CuAl2 [Pnma], wavelength: 633, thickness: 10 by r2SCAN, from the optical spectrum → plasma frequency of the Drude term 8.09 eV
Cu$_{4}$Na$_{3}$Se$_{4}$ [P2/m] by r2SCAN+rVV10, from the optical spectrum → plasma frequency of the Drude term 2.28 eV
monoclinic MoO$_{2}$ [P2$_{1}$/c] by r2SCAN, from the optical spectrum → plasma frequency of the Drude term 2.44 eV
Li5Pt3Sb3 [I-4m2], wavelength: 633, thickness: 10 by PBEsol, from the optical spectrum → plasma frequency of the Drude term 6.13 eV
GaCuLi [P6$_{3}$/mmc] by r2SCAN, from the optical spectrum → plasma frequency of the Drude term 7.56 eV
MoZr$_{6}$Sb$_{2}$ [P$\bar{6}$2m], wavelength: 633, thickness: 10 by PBEsol, from the optical spectrum → plasma frequency of the Drude term 2.45 eV
RaAc2Te3S3 [C2/m] by r2SCAN+rVV10, from the optical spectrum → plasma frequency of the Drude term 5.25 eV
SnLiNa [P6$_{3}$/mmc] by r2SCAN+rVV10, from the optical spectrum → plasma frequency of the Drude term 5.99 eV
Sn$_{3}$PdNa$_{2}$ [P4/mmm] by r2SCAN+rVV10, from the optical spectrum → plasma frequency of the Drude term 5.96 eV
In$_{2}$YTe [P4/mmm] by r2SCAN+rVV10, from the optical spectrum → plasma frequency of the Drude term 5.64 eV
CaAlSi [P-6m2] by r2SCAN, from the optical spectrum → plasma frequency of the Drude term 3.46 eV
β′-ZnCu by r2SCAN+rVV10, from the optical spectrum → plasma frequency of the Drude term 9.91 eV
NiAs-type TiSb by r2SCAN, from the optical spectrum → plasma frequency of the Drude term 2.93 eV
Sc3HgC [Pm-3m] by r2SCAN, from the optical spectrum → plasma frequency of the Drude term 2.51 eV
BaGe$_{2}$F [P4/nmm], wavelength: 633, thickness: 10 by PBEsol, from the optical spectrum → plasma frequency of the Drude term 4.82 eV
CdBaSb$_{2}$ [I4/mmm] by r2SCAN+rVV10, from the optical spectrum → plasma frequency of the Drude term 3.29 eV
CaIn5N2 [P-3m1], wavelength: 633, thickness: 10 by r2SCAN+rVV10, from the optical spectrum → plasma frequency of the Drude term 4.44 eV
RbCs$_{2}$Cl$_{2}$ [R$\bar{3}$m] by r2SCAN, from the optical spectrum → plasma frequency of the Drude term 1.68 eV
Bi$_{2}$AcLiTe [P4/nmm], wavelength: 633, thickness: 10 by r2SCAN, from the optical spectrum → plasma frequency of the Drude term 5.54 eV
AgS$_{2}$ [Pnnm] by r2SCAN, from the optical spectrum → plasma frequency of the Drude term 4.80 eV
Au$_{4}$Sr$_{3}$ [R$\bar{3}$], wavelength: 633, thickness: 10 by PBEsol, from the optical spectrum → plasma frequency of the Drude term 3.28 eV
Mg$_{3}$Tl$_{2}$Cl$_{6}$ [P$\bar{3}$m1] by r2SCAN+rVV10, from the optical spectrum → plasma frequency of the Drude term 3.46 eV
ZnCaSb$_{2}$ [P4/nmm], wavelength: 633, thickness: 10 by PBEsol, from the optical spectrum → plasma frequency of the Drude term 4.34 eV
PdCa$_{3}$ [Cmcm], wavelength: 633, thickness: 10 by PBEsol, from the optical spectrum → plasma frequency of the Drude term 2.54 eV
In$_{2}$Mg$_{2}$Li [Cmcm], wavelength: 300, thickness: 10 by PBEsol, from the optical spectrum → plasma frequency of the Drude term 5.75 eV
Au$_{5}$Mg$_{4}$LiGe$_{5}$ [I$\bar{4}$], wavelength: 633, thickness: 10 by PBEsol, from the optical spectrum → plasma frequency of the Drude term 5.91 eV
BiRb$_{2}$Se$_{6}$ [R$\bar{3}$] by r2SCAN+rVV10, from the optical spectrum → plasma frequency of the Drude term 2.06 eV
CaSbBr [P4/nmm] by r2SCAN+rVV10, from the optical spectrum → plasma frequency of the Drude term 5.51 eV
Rh5CdZnIn37 [P4], wavelength: 633, thickness: 10 by r2SCAN, from the optical spectrum → plasma frequency of the Drude term 3.01 eV
D023 Ag$_{3}$Mg [I4/mmm] by r2SCAN, from the optical spectrum → plasma frequency of the Drude term 7.51 eV
PdIrB [Fdd2] by r2SCAN, from the optical spectrum → plasma frequency of the Drude term 3.34 eV
CuSeS [P2$_{1}$3], wavelength: 633, thickness: 200 by PBEsol, from the optical spectrum → plasma frequency of the Drude term 3.87 eV